According to r2SCAN meta-GGA, Nb2LiB6 (P6/mmm) has a bulk modulus B of 244 GPa.
According to r2SCAN+rVV10, PtTa2Se6 (C2/m) has a bulk modulus B of 43 GPa.
At the r2SCAN meta-GGA level, SnCdF6 (R-3) shows a bulk modulus B of 18 GPa.
According to r2SCAN+rVV10, C12H7N3OS (Cc) has a bulk modulus B of 13 GPa.
At the r2SCAN+U level, MnF6 (P-1) shows a bulk modulus B of 12 GPa.
At the r2SCAN meta-GGA level, SnGa16Os6Sc6 (Fm-3m) shows a bulk modulus B of 125 GPa.
At the r2SCAN meta-GGA level, Li4CaP2 (R-3m) shows a bulk modulus B of 47 GPa.
At the LAK, under hydrostatic pressure level, scheelite-type WBaO4 shows a bulk modulus B of 67 GPa. As measured, it has a bulk modulus of 57 GPa.